Calculated properties

| Compound | Symmetry | Method | Remark | Result |
|---|---|---|---|---|
| Ga2AlSb3 | Cm | GGA-PBEsol | - | unit cell volume (24 atoms) 690.1 Å³; volume per atom 28.75 Å³ |
| HgSnGeO | R3m | r²SCAN | - | volume of the unit cell (hexagonal axes) 287.1 Å³; number of formula units Z 3 |
| β-acetonitrile (C2H3N) | Cmc2_1 | PET-OMat-S+D3(BJ) (machine-learned potential) | - | cell volume V 233.3 Å³; number of formula units Z 4; volume per atom 9.723 Å³ |
| fcc Au | - | r²SCAN | - | unit cell volume (4 atoms) 70.16 Å³; volume per atom 17.54 Å³ |
| HfIr3 | Pm-3m | GGA-PBEsol | - | volume of the conventional unit cell 60.27 Å³; number of atoms in the cell 4 |
| Sn8Cu2AuIn | I4/mmm | HSE | - | unit cell volume 604.2 Å³; number of atoms in the cell 24 |
| Ho2RuPt | P21/m | r²SCAN | - | unit-cell volume 177.4 Å³; number of atoms in the cell 8 |
| NaCl-type YbS | - | r²SCAN | - | cell volume V 171.7 Å³; number of formula units Z 4 |
| zinc-blende InAs | - | CHGNet 0.3.0 (machine-learned potential) | - | cell volume V 236.9 Å³; number of atoms in the cell 8 |
| Ta2Ba2O7 | Cmcm | r2SCANh | - | cell volume V (44 atoms) 647.7 Å³ |
| Pd3CuSn2 | Immm | GGA-PBE | - | cell volume (12 atoms) 215.4 Å³ |
| In3Al2GaP3As3 | Cm | GGA-PBE | - | cell volume (24 atoms) 606.8 Å³; volume per atom 25.28 Å³ |
| InAt | Fm-3m | r²SCAN | - | volume of the unit cell 353.5 Å³; number of atoms in the cell 8; volume per atom 44.19 Å³ |
| AlCa2Sr | P4/mmm | r²SCAN | - | conventional cell volume (4 atoms) 147.9 Å³ |
| SrGaB2S3O3 | P1 | SevenNet-0 (machine-learned potential) | doubtful: it relaxed to a cell whose proportions differ from the given one's by over 8% | unit cell volume 159.6 Å³; number of formula units Z 1 |
| Tl2SeO3 | Cm | r2SCAN+rVV10 | - | cell volume 469.7 Å³; number of formula units Z 4 |